formula & symmetry & method & field gradient Vzz (Co) [×10²¹ V/m²] & field gradient's asymmetry (Co) & quadrupole coupling size (Co) [MHz] & highest NQR line (Co) [MHz] \\
\hline
Ca5Co2Sc2O12 & C2 & r²SCAN+U & 12.9 & 0.94 & 131 & 25.4 \\